Within r2SCAN+U, K2Mn3F12 (R-3m) is found to have a cell volume V (hexagonal axes) of 725.7 Å³ and a number of atoms in the cell of 51.
Within DFT-PBEsol, Ga3AlSbPAs2 (Pm) is found to have a cell volume V of 187.3 Å³ and a number of formula units Z of 1.
Within DFT-r2SCAN, ReCa2C2 (Pnma, orthorhombic) is found to have a cell volume V of 360.4 Å³, a number of atoms in the cell of 20 and a volume per atom of 18.02 Å³.
Within DFT-r2SCAN, Zn2HgMgTe4 (Cm, monoclinic) is found to have a cell volume V of 504.3 Å³, a number of formula units Z of 2 and a volume per atom of 31.52 Å³.
Within GAM, Ti4FeAl2O (P-3m1) (remark: doubtful: it relaxed to a cell whose proportions differ from the given one's by over 8%) is found to have a cell volume V (Z = 1) of 114.5 Å³.
Within r2SCAN+U, Co2CaSrO5 (P1, triclinic) is found to have a cell volume V of 226.3 Å³ and a number of formula units Z of 2.
HfGeSi (Fdd2, orthorhombic) was studied in r2SCAN+rVV10, where its cell volume V (Z = 8) equals 399.1 Å³.
Within r2SCAN+rVV10, TiPdSe2 (P2_1/c, monoclinic) is found to have a cell volume V of 345.4 Å³ and a number of atoms in the cell of 16.
Within PET-OMat-S (machine-learned potential), Ca3Ag2Ga (P4/mmm) is found to have a cell volume V of 152.7 Å³ and a number of atoms in the cell of 6.
Within PET-MAD-S 1.6 (machine-learned potential), SnSi5N8 (Pm, monoclinic) is found to have a cell volume V (14 atoms) of 158.2 Å³.
Within SevenNet-0 (machine-learned potential), CoCd2MgO4 (P3m1, trigonal) (remark: not the ground state) is found to have a cell volume V (8 atoms) of 116.4 Å³.
Within PET-OMAD-S (machine-learned potential), SrAsH (P2_1/m, monoclinic) is found to have a cell volume V (Z = 2) of 128.0 Å³.